First-principles data

| Crystal | Space group | Theory | Result |
|---|---|---|---|
| Fe2NiAuN | P4/mmm | DFT (r2SCAN) | interband ε2 (3 eV) 13; interband ε2 (5 eV) 10 |
| AgSbSeS | P4/mmm | DFT (r2SCAN) | interband ε2 (0.5 eV) 77; interband ε2 (0.75 eV) 61; interband ε2 (1 eV) 49; interband ε2 (1.25 eV) 38; interband ε2 (1.5 eV) 27; interband ε2 (2 eV) 18 |
| ScZn2Al | Cmcm | DFT (r2SCAN) | interband ε2 (0.5 eV) 36; interband ε2 (0.75 eV) 39; interband ε2 (1 eV) 44; interband ε2 (1.25 eV) 35; interband ε2 (1.5 eV) 32; interband ε2 (2 eV) 19 |
| Sc2Mg2Hf3 | Cmmm | DFT (r2SCAN) | interband ε2 (3 eV) 10; interband ε2 (5 eV) 6.4 |
| BaSnTe2F | P4/nmm | r2SCAN+rVV10 | interband ε2 (0.5 eV) 2.3; interband ε2 (0.75 eV) 3.9; interband ε2 (1 eV) 11; interband ε2 (1.25 eV) 7.9; interband ε2 (1.5 eV) 10; interband ε2 (2 eV) 11 |
| LaAu2Ga3 | C2/m | DFT (r2SCAN) | interband ε2 (3 eV) 13; interband ε2 (5 eV) 6.8 |
| LiCoGa5 | P4/mmm | DFT (r2SCAN) | interband ε2 (0.5 eV) 85; interband ε2 (0.75 eV) 31; interband ε2 (1 eV) 24; interband ε2 (1.25 eV) 33; interband ε2 (1.5 eV) 42; interband ε2 (2 eV) 28 |
| ordered YIn0.75Ga0.25 | P4/mmm | DFT (r2SCAN) | interband ε2 (3 eV) 12; interband ε2 (5 eV) 5.6 |
| Pd5AlSn | P4/mmm | DFT (r2SCAN) | interband ε2 (0.5 eV) 21; interband ε2 (0.75 eV) 17; interband ε2 (1 eV) 25; interband ε2 (1.25 eV) 41; interband ε2 (1.5 eV) 35; interband ε2 (2 eV) 25 |
| W4Mo5Cr | P4/mmm | DFT (r2SCAN) | interband ε2 (0.5 eV) 35; interband ε2 (0.75 eV) 29; interband ε2 (1 eV) 23; interband ε2 (1.25 eV) 21; interband ε2 (1.5 eV) 26; interband ε2 (2 eV) 29 |
| BaCu2Ga | Pmmn | DFT (r2SCAN) | interband ε2 (3 eV) 5.4; interband ε2 (5 eV) 4.4 |
| Zr2CoIr3Si4 | P-4m2 | DFT (r2SCAN) | interband ε2 (0.5 eV) 56; interband ε2 (0.75 eV) 34; interband ε2 (1 eV) 24; interband ε2 (1.25 eV) 22; interband ε2 (1.5 eV) 22; interband ε2 (2 eV) 20 |
| Ca2AuZn4Si3 | P-4m2 | DFT (r2SCAN) | interband ε2 (3 eV) 22; interband ε2 (5 eV) 7.3 |
| IrSn4 | I41/acd | DFT (r2SCAN) | interband ε2 (3 eV) 21; interband ε2 (5 eV) 8.8 |
| TiPdAg | I4mm | DFT (r2SCAN) | interband ε2 (0.5 eV) 9.8; interband ε2 (0.75 eV) 22; interband ε2 (1 eV) 29; interband ε2 (1.25 eV) 30; interband ε2 (1.5 eV) 25; interband ε2 (2 eV) 17 |
| ZrPt | Pnma | DFT (r2SCAN) | interband ε2 (0.5 eV) 51; interband ε2 (0.75 eV) 37; interband ε2 (1 eV) 26; interband ε2 (1.25 eV) 24; interband ε2 (1.5 eV) 23; interband ε2 (2 eV) 21 |
| BaSr2Ir | Cmcm | r2SCAN+rVV10 | interband ε2 (3 eV) 8.5; interband ε2 (5 eV) 3.1 |
| antifluorite dirhodium phosphide | - | DFT (r2SCAN) | interband ε2 (3 eV) 6.8; interband ε2 (5 eV) 13 |
| VFe4 | I4/m | DFT (r2SCAN) | interband ε2 (0.5 eV) 47; interband ε2 (0.75 eV) 48; interband ε2 (1 eV) 40; interband ε2 (1.25 eV) 27; interband ε2 (1.5 eV) 24; interband ε2 (2 eV) 23 |
| Ba3RhAu | P21/m | DFT (r2SCAN) | interband ε2 (3 eV) 7.6; interband ε2 (5 eV) 3.3 |
| Ba3Pd2Sb3 | Cmcm | r2SCAN+rVV10 | interband ε2 (0.5 eV) 28; interband ε2 (0.75 eV) 13; interband ε2 (1 eV) 10; interband ε2 (1.25 eV) 11; interband ε2 (1.5 eV) 7.4; interband ε2 (2 eV) 7.8 |
| Ti2Ir3Ga2 | R-3m | DFT (r2SCAN) | interband ε2 (3 eV) 23; interband ε2 (5 eV) 14 |
| Sr2Ge3 | Cmcm | DFT (r2SCAN) | interband ε2 (3 eV) 14; interband ε2 (5 eV) 6.6 |
| Cs4IrH6 | R-3c | r2SCAN+rVV10 | interband ε2 (3 eV) 0.21; interband ε2 (5 eV) 1.7 |
| KTi3Bi5 | P6/mmm | r2SCAN+rVV10 | interband ε2 (3 eV) 10; interband ε2 (5 eV) 8.8 |
| LaNi2Cu | R-3m | DFT (r2SCAN) | interband ε2 (3 eV) 16; interband ε2 (5 eV) 6.8 |
| Sc6RuTe2 | P-62m | DFT (r2SCAN) | interband ε2 (3 eV) 13; interband ε2 (5 eV) 7.8 |
| Mg4NiPtIn2 | P-6m2 | DFT (r2SCAN) | interband ε2 (3 eV) 12; interband ε2 (5 eV) 5.0 |
| Y4TlIn3 | P4/mmm | DFT (r2SCAN) | interband ε2 (3 eV) 10; interband ε2 (5 eV) 6.4 |
| Ca3Mg2Cu7 | R-3m | DFT (r2SCAN) | interband ε2 (3 eV) 5.5; interband ε2 (5 eV) 4.4 |
| YMgIr4 | F-43m | DFT (r2SCAN) | interband ε2 (3 eV) 7.5; interband ε2 (5 eV) 7.1 |
| CaGa4 | C2/m | DFT (r2SCAN) | interband ε2 (3 eV) 23; interband ε2 (5 eV) 5.5 |